First-principles data

MgGeSe2 (P-3m1), holes | r2SCAN+SOC (remark: The undoped crystal's own electrons and holes change the coefficient by 10 μV/K or more up to 10¹⁸ per cm³ at 900 K, and the second set's often at heavier doping and lower temperature too. Those values hang on the gap, and on giving electrons and holes the same relaxation time. r2SCAN usually makes a gap too narrow. HSE06 gives these bands a gap of 1.33 eV) | Seebeck coefficient at 600 K (doping 1e+18 per cm³) 644 μV/K | Seebeck coefficient at 600 K (doping 1e+19 per cm³) 446 μV/K | Seebeck coefficient at 600 K (doping 1e+20 per cm³) 252 μV/K | Seebeck coefficient at 600 K (doping 1e+21 per cm³) 81 μV/K
Y4Bi2PSe (P2/m) | r2SCAN+rVV10 | nearest neighbours (Y–P) 2.86 Å | nearest neighbours (Y–Se) 2.95 Å | nearest neighbours (Y–Bi) 3.05 Å
PbSnNb10 (C2/m) | GGA-PBEsol (remark: doubtful: it relaxed to a cell whose proportions differ from the given one's by over 8%) | bulk modulus 173 GPa
Pd4RhSr2Sb3 (P-4m2) | r²SCAN | states at the Fermi level per eV per atom of its element (Sr 4d) 0.36 | states at the Fermi level per eV per atom of its element (Rh 4d) 2.01 | states at the Fermi level per eV per atom of its element (Pd 4d) 0.45 | states at the Fermi level per eV per atom of its element (Sb 5s) 0.048 | states at the Fermi level per eV per atom of its element (Sb 5p) 0.62